First-principles data

## Mn3VSb2(PO4)6 (space group R3)
HSE results
sizes of the largest moments within atomic spheres (Mn): 4.13 μB
sizes of the largest moments within atomic spheres (V): 0.80 μB

## ZnNiOS (space group P63mc)
r²SCAN results
mean electron mass: 2.60 m_e

## Li2Mg3TiO6 (space group C2/m)
r²SCAN results
nearest neighbours (Ti–O): 1.97 Å
nearest neighbours (Mg–O): 2.03 Å
nearest neighbours (Li–O): 2.09 Å

## YPt2Ge3 (space group C2/m)
r²SCAN results
electrons per atom (filled shells, Y 4d): 2.1
band centre from the Fermi level (filled shells, Y 4d): -3.22 eV
electrons per atom (filled shells, Pt 5d): 8.9
band centre from the Fermi level (filled shells, Pt 5d): -4.00 eV
electrons per atom (filled shells, Ge 4s): 1.5
band centre from the Fermi level (filled shells, Ge 4s): -8.78 eV

## quaternary Heusler CrFeCoGe, biaxial ε_∥ = -1.6%, (001) plane
r2SCAN+rVV10 results
volume: 11.2 Å³/atom

## Ba4Mn3Th(PO4)8 (space group C2/m)
r2SCAN+U results
shear modulus: 36 GPa
Young's modulus: 91 GPa

## TlAg2RhF6 (space group R-3)
HSE results
calculated band gap: 3.47 eV

## VO2 (space group C2/m), 300 K
r2SCAN+U results
cubic forces at classical thermal displacements percent of harmonic: 15
four phonon percent of heat carrying phonons scattering: 4
tunnelling percent of conductivity: 2

## Cd4Hg2S4TeSe (space group P1), +4.5% equibiaxial strain in (001), other strain components zero
DFT-LDA results
energy relative to the unstrained cell: 39.78 meV/atom
mean in-plane stress, positive in tension: 4.858 GPa

## ZrCrSi4C6 (space group Pmm2), uniaxial strain ε = -1% along [001]
PBEsol+DMFT results
largest lasting moment of a d shell in the paramagnet: 0.826 μB
largest instantaneous moment of a d shell: 2.053 μB
mass enhancement of the quasiparticles: 1.760

## Cs2In2As2O (space group C2/m), (010) surface, thickness t = 10.8 Å
MS-PBEl results
surface electron affinity: 2.59 eV

## Sc2InYN4 (space group Cm)
GGA-PBEsol results
lowest optical phonon at the zone centre (negative if imaginary): 121.7 cm⁻¹

## CsCeIn2Cl6 (space group R3)
r2SCAN+U shifted to the HSE06 gap results
refractive index at long wavelengths: 1.70
electronic permittivity: 2.89
refractive index at 589 nm: 1.73
birefringence at long wavelengths: 0.009
birefringence at 589 nm: 0.010
Abbe number: 34

## Zn2V3O8 (space group C2/m)
r2SCAN+U results
net moment: 0.00 μB/atom

## Ti5Re2B6 (space group Cmmm)
r²SCAN results
bulk modulus: 254 GPa

## Ir3Pt5P3 (space group R3m), (0001) surface
r²SCAN results
surface energy: 1.63 J/m2